According to DFT (LDA), trigonal Si5C (P3m1) (with the lattice vectors of Ge5C) has an electronic density of states near the Fermi level (within about 0.2 eV) of 0.053 states/eV per atom.
According to DFT-HSE06, hexagonal Ta3ZrN4 (P-6m2) has an electronic density of states near the Fermi level (within about 0.2 eV) of 0.207 states/eV per atom.
According to DFT-HSE06, cubic MgScNiCu (F-43m) has an electronic density of states near the Fermi level (within about 0.2 eV) of 0.574 states/eV per atom and a mean Fermi speed of 6.246 10⁵ m/s.
At the LAK level, cubic NbO (niobium monoxide) (Pm-3m) (ε_[111] = -1%, uniaxial) shows an electronic density of states near the Fermi level (within about 0.2 eV) of 0.331 states/eV per atom, an elastic strain energy of 1.302 meV atom⁻¹ and a uniaxial stress (+ tensile, − compressive) of -2.964 GPa.
At the HSEsol level, hexagonal TiN (titanium mononitride) (P63/mmc) (initial structure: NiAs type) shows an electronic density of states near the Fermi level (within about 0.2 eV) of 0.252 states/eV per atom and a mean Fermi speed of 5.109 10⁵ m/s.
At the vdW-DF-cx level, orthorhombic LaPt4Si (Cmmm) shows an electronic density of states near the Fermi level (within about 0.2 eV) of 0.444 states/eV per atom.
At the DFT-HSE06 level, tetragonal CaCu2Si2N (I4/mmm) shows an electronic density of states near the Fermi level (within about 0.2 eV) of 0.239 states/eV per atom.
At the DFT-PBEsol level, orthorhombic WMoRu5Cu (Amm2) shows an electronic density of states near the Fermi level (within about 0.2 eV) of 0.795 states/eV per atom, a G_VRH of 153.8 GPa, a VRH Young's modulus of 396.7 GPa, a ν_VRH of 0.289, a longitudinal sound speed in the polycrystalline material of 6.332 km/s and a transverse elastic wave velocity in the polycrystal of 3.446 km/s.
According to optB88-vdW+SOC, trigonal Hf2TaV3C4 (P-3m1) has an electronic density of states near the Fermi level (within about 0.2 eV) of 0.510 states/eV per atom, a largest local spin magnetic moment μ_spin of 0.811 Bohr magnetons and a maximum absolute local orbital moment of 0.003 Bohr magnetons.
At the optB88-vdW level, In2Te (Cmcm) (+1% biaxial strain in the (100) plane) shows an electronic density of states near the Fermi level (within about 0.2 eV) of 0.410 states/eV per atom.
At the DFT-PBEsol level, trigonal ZrNb3C2N2 (P3m1) shows an electronic density of states near the Fermi level (within about 0.2 eV) of 0.617 states/eV per atom, a G_VRH of 126.0 GPa, a VRH Young's modulus of 328.9 GPa, a C11 of 496.0 GPa, a C12 of 182.8 GPa and a C13 of 113.2 GPa.
At the DFT-HSE06 level, orthorhombic Pt2B (Pnnm) shows an electronic density of states near the Fermi level (within about 0.2 eV) of 0.166 states/eV per atom.
According to DFT-PBEsol, cubic Ti6RhPd (Pm-3) has an electronic density of states near the Fermi level (within about 0.2 eV) of 1.418 states/eV per atom.
At the BEEF-vdW level, rhombohedral CoNi3Si4 (R3) (under biaxial strain of +3% in the (11-20) plane, other dimensions fixed) shows an electronic density of states near the Fermi level (within about 0.2 eV) of 0.348 states/eV per atom.
At the SCAN level, BaGa2 (I41/amd) shows an electronic density of states near the Fermi level (within about 0.2 eV) of 1.059 states/eV per atom.
At the HSE12s level, rhombohedral LaCuZn2 (R3m) (with the lattice vectors of LaPtZn2) shows an electronic density of states near the Fermi level (within about 0.2 eV) of 0.690 states/eV per atom and a mean Fermi speed of 3.911 10⁵ m/s.
At the r2SCAN+D3(BJ) level, HfNbSe2Te2 (P-3m1) shows an electronic density of states near the Fermi level (within about 0.2 eV) of 0.546 states/eV per atom.
According to HSE06+D3(BJ), PtV2S6 (C2/m) (at 3 GPa) has an electronic density of states near the Fermi level (within about 0.2 eV) of 0.119 states/eV per atom.
According to DFT-PBEsol, Zn3Mg (P63/mmc) (on the lattice of Zn3Al) has an electronic density of states near the Fermi level (within about 0.2 eV) of 0.305 states/eV per atom.
According to DFT-PBEsol, a (110) slab of tetragonal AuIn8 (I4/mmm) (13.9 Å thick film) has an electronic density of states near the Fermi level (within about 0.2 eV) of 0.425 states/eV per atom.
At the DFT-PBEsol level, a (010) film of CaZr5N6 (about 15 Å thick ({110} on the underlying cubic axes), with C for the outermost N) shows an electronic density of states near the Fermi level (within about 0.2 eV) of 0.402 states/eV per atom.
According to LDA (VWN), hexagonal ScAg2Al3 (P6/mmm) has an electronic density of states near the Fermi level (within about 0.2 eV) of 0.296 states/eV per atom.
At the DFT (LDA) level, hexagonal Nb4B2SnSe (P-6m2) (with the lattice vectors of Nb4B2SnS) shows an electronic density of states near the Fermi level (within about 0.2 eV) of 0.372 states/eV per atom.
According to AM05, Sc3Cu2Sn3 (P-62m) has an electronic density of states near the Fermi level (within about 0.2 eV) of 0.655 states/eV per atom.
At the r2SCAN+SOC level, tetragonal V5Ru3 (P4/mmm) (biaxial ε∥ = +1.5%, (001) plane) shows an electronic density of states near the Fermi level (within about 0.2 eV) of 1.073 states/eV per atom, an elastic strain energy of 8.210 meV atom⁻¹ and a mean in-plane stress (negative in compression) of 6.673 GPa.
At the DFT-HSE06 level, orthorhombic Zn2GaAl (Pmma) shows an electronic density of states near the Fermi level (within about 0.2 eV) of 0.266 states/eV per atom.
According to DFT (LDA), a (110) slab of tetragonal YScCu2 (P4/mmm) (4.7 Å thick film) (remark: doubtful) has an electronic density of states near the Fermi level (within about 0.2 eV) of 1.135 states/eV per atom.
According to DFT-HSE06, hexagonal CaHfCu4Al2 (P-6m2) has an electronic density of states near the Fermi level (within about 0.2 eV) of 0.363 states/eV per atom.
At the r2SCAN+SOC level, tetragonal Nb8Au (I4/mmm) (biaxial ε∥ = +1%, (001) plane) shows an electronic density of states near the Fermi level (within about 0.2 eV) of 0.849 states/eV per atom.
At the r2SCAN+SOC level, tetragonal BaZnSi3 (I4mm) (with the lattice vectors of BaZnAl3) shows an electronic density of states near the Fermi level (within about 0.2 eV) of 0.404 states/eV per atom.
According to AM05, rhombohedral Lu2SnSe (R-3m) has an electronic density of states near the Fermi level (within about 0.2 eV) of 0.443 states/eV per atom and a mean Fermi speed of 4.366 10⁵ m/s.
At the LDA (VWN) level, Ta2W3Ru4 (P-3m1) shows an electronic density of states near the Fermi level (within about 0.2 eV) of 1.128 states/eV per atom.